Calculations on TbGa3 in P63/mmc with r2SCAN yield a vibrational Helmholtz energy A_vib at 50 K of 24 meV per atom, a vibrational Helmholtz energy A_vib at 100 K of 19 meV per atom, a vibrational Helmholtz energy A_vib at 200 K of -4 meV per atom, a vibrational Helmholtz energy A_vib at 298 K of -39 meV per atom, a vibrational Helmholtz energy A_vib at 600 K of -188 meV per atom and a vibrational Helmholtz energy A_vib at 1000 K of -447 meV per atom.
With r2SCAN+U, we obtain for NaMn3H2P3O12 in C2/c a n(Mn 3d) per atom summed over filled states of 5.2, a centre of gravity of the occupied Mn 3d states with respect to the top of the valence band of -2.40 eV, a n(H 1s) per atom summed over filled states of 0.4, a centre of gravity of the occupied H 1s states with respect to the top of the valence band of -9.33 eV, a n(P 3p) per atom summed over filled states of 1.1 and a centre of gravity of the occupied P 3p states with respect to the top of the valence band of -6.63 eV.
With r2SCAN, we obtain for K3Ir2H9 in P63/mmc a cell volume per atom of 14.5 Å³/atom.
Calculations on P on Se's site in CdInPSe in R3m with r2SCAN+rVV10 with HSE06 band edges yield a (0/-1) charge transition level above the VBM of 0.05 eV and a (0/-1) charge transition level below the CBM of 1.31 eV.
Calculations on GaMnSr2Te5 in Cmc2_1 with r2SCAN+rVV10 (remark: metallic, and in good metals electrons carry most of the heat) yield a bulk/shear modulus ratio of 1.89, a longitudinal elastic wave velocity (v_l) of 2.96 km/s, a transverse sound velocity of 1.65 km/s, a Debye-averaged speed of sound of 1.84 km/s, a Debye temp. of 173 K and a minimal lattice thermal conductivity (k_min) of 0.35 W m⁻¹ K⁻¹.
Calculations on substitutional lanthanum on the aluminum site (LaAl) in Al7BN8 in Cm (site 4b at 0.34 0.24 0.17) with HSE06 yield a (+3/+2) charge transition level above the VBM of 0.60 eV, a (+3/+2) charge transition level below the CBM of 4.45 eV, a (+2/0) charge transition level above the VBM of 1.03 eV, a (+2/0) charge transition level below the CBM of 4.03 eV, a (0/-1) charge transition level above the VBM of 4.49 eV and a (0/-1) charge transition level below the CBM of 0.57 eV.
Calculations on Cd on Se's site in CdSc2Se4 in Fd-3m (in the growth that favours it most) with r2SCAN+rVV10 with HSE06 band edges yield a midgap formation energy of 1.17 eV.
With r2SCAN, we obtain for a-Al0.63Mg0.27Hf0.05Si0.05O0.88N0.36 (remark: a learned potential made the glass) a zero-frequency dielectric constant of 10.054.
Calculations on holes in RhY2SbO7 in Imma with HSE06 with spin–orbit coupling yield a S at carrier concentration 1e+18 cm⁻³ and T = 900 K of 695 μV/K, a S at carrier concentration 1e+19 cm⁻³ and T = 900 K of 497 μV/K, a S at carrier concentration 1e+20 cm⁻³ and T = 900 K of 300 μV/K and a S at carrier concentration 1e+21 cm⁻³ and T = 900 K of 117 μV/K.
With HSE06, we obtain for Mo2V2K2SiO12 in P2_12_12_1 a calculated band gap of 2.14 eV.
Calculations on Ra2PCl in R-3m with r2SCAN+rVV10 yield a m_h* (ab plane) of 5.0 m0 and a hole effective mass along c of 15 m0.
With BEEF-vdW, we obtain for LaZr2CoIr in Cmcm a calculated band gap of 0.00 eV.
With r2SCAN+rVV10, we obtain for In3TeCl7 in Cm an electron m* at 20° relative to the a axis of 0.34 m0, an electron effective mass along [010] of 0.50 m0 and an electron effective mass at 20° from the normal to the ab plane of 0.58 m0.
With r2SCAN+rVV10, we obtain for AgSn2SbSe4 in P2/m a bare Drude plasma energy of 1.93 eV, a lowest principal unscreened plasma frequency of 1.47 eV, an energy of the lowest plasmon mode of 15.85 eV, a Q_LSP (−ε′/ε″) at 633 nm of 0.15, an α_s (opaque sample) of 40 % and a luminous transmittance of a 10 nm thick film of 19 %.
Calculations on Fe2LuSi2 in I4/mmm with r2SCAN yield a second-order elastic constant C11 of 183 GPa, a second-order elastic constant C12 of 119 GPa, a second-order elastic constant C13 of 85.0 GPa, a second-order elastic constant C33 of 263 GPa, a second-order elastic constant C44 of 79.8 GPa and a second-order elastic constant C66 of 104 GPa.
Calculations on I-42d CuInSe2(110) on I-42d ZnSnP2(110) with r2SCAN+rVV10 with dielectric-dependent hybrid r2SCAN band edges (remark: not checked against measurements) yield a barrier height for holes going from CuInSe2 to ZnSnP2 of 0.08 eV and a barrier height for electrons going from ZnSnP2 to CuInSe2 of -0.93 eV.
With r2SCAN, we obtain for Zn3AgCu2 in P4/mmm a bulk modulus B of 124 GPa.
With r2SCAN, we obtain for SnAuSc in P6_3mc a ratio of absorption cross-section to particle volume for a small sphere suspended in water at wavelengths of 400 to 700 nm of 11 μm²/μm³ and a ratio of absorption cross-section to particle volume for a small sphere suspended in water at wavelengths of 700 to 1350 nm of 2.9 μm²/μm³.
With HSE06, we obtain for substitutional rhenium on the hafnium site (ReHf) in amorphous HfSiO4 (remark: this method missed its lab check; a learned potential made the glass) a spread (1σ) across sites of the vertical defect level above E_v for charge -1 to 0 of 0.59 eV.
Calculations on rock-salt TiC with r2SCAN yield a ΔE_f of -0.98 eV atom⁻¹. Measurements on it find a formation enthalpy of -185 kJ/mol (NaCl type, 298 K).
Calculations on Y2SiAs in Cmcm with r2SCAN yield a ΔE_f of -1.32 eV atom⁻¹.
With r2SCAN+SOC, we obtain for CuAgLa in C2/m a density of states within about 0.2 eV of the Fermi energy of 0.638 states/eV per atom.
Calculations on the (001) surface of C24H24Cl6Cu2N4O8 in P-1 (ending in Cl (out of CCl) over Cl, C, 2 H, Cl (out of CCl), H, C (out of CH), OH, C, CuO2H2 (out of CuO2H3) and O, from the bulk band edges) with r2SCAN+rVV10 yield a surface ionization potential of 6.09 eV.
Calculations on Pd3Pt4Ru in I4/mmm with r2SCAN yield a ΔE_f of 0.00 eV atom⁻¹.
Calculations on the (101) surface plane of NiTmGe in Pnma (Tm2NiGe-terminated, with NiGe beneath) with r2SCAN yield a γ_surf of 1.30 J/m².
Calculations on BiLa4SbSe2 in P2/m with r2SCAN+rVV10 yield a ΔE_f of -1.83 eV atom⁻¹.
Calculations on C20H24CdCl2N4O10 in P-1 with r2SCAN+rVV10 yield a conduction-band effective mass of 1.50 m0.
Calculations on C20H20CuF6N4P in I-4 with r2SCAN+rVV10 shifted to the HSE06 gap yield a direct absorption onset at α = 1 μm⁻¹ of 3.32 eV, a calculated onset–gap separation (E_onset − E_gap) of 0.04 eV, a direct absorption onset at α = 10 μm⁻¹ of 3.39 eV, an α_dir(589 nm) of 0.00 per μm and a theoretical maximum power conversion efficiency of a 0.5 μm thick solar cell from direct absorption of 2.1 %.
Calculations on GaPdSc2 in Pmma with r2SCAN yield a real part of the dielectric function at 633 nm of 0.57 and an imaginary part of the dielectric constant at a wavelength of 633 nm of 17.
Calculations on CuCo2(AsO4)2 in P-1 with r2SCAN+U yield a root mean square displacement (RMSD) of As along the crystallographic a axis at 298 K of 0.068 Å, an rms displacement of As along the b axis at 298 K of 0.077 Å, a square root of the c-axis mean-square displacement (MSD) of As at 298 K of 0.079 Å, a root mean square displacement (RMSD) of O along the crystallographic a axis at 298 K of 0.094 Å, an rms displacement of O along the b axis at 298 K of 0.098 Å and a square root of the c-axis mean-square displacement (MSD) of O at 298 K of 0.106 Å.
Calculations on the (110) surface plane of SnPd in Pnma (6.6 Å film) with PBEsol yield a work function of 4.41 eV.
With r2SCAN, we obtain for Ti2Ni2GeSb in I-42d a square root of the c-axis mean-square displacement (MSD) of Ti at 298 K of 0.069 Å, a r.m.s. amplitude of thermal vibration of Ti transverse to the c-axis at T = 298 K of 0.071 Å, a square root of the c-axis mean-square displacement (MSD) of Ni at 298 K of 0.070 Å, a r.m.s. amplitude of thermal vibration of Ni transverse to the c-axis at T = 298 K of 0.071 Å, a square root of the c-axis mean-square displacement (MSD) of Ge at 298 K of 0.067 Å and a r.m.s. amplitude of thermal vibration of Ge transverse to the c-axis at T = 298 K of 0.070 Å.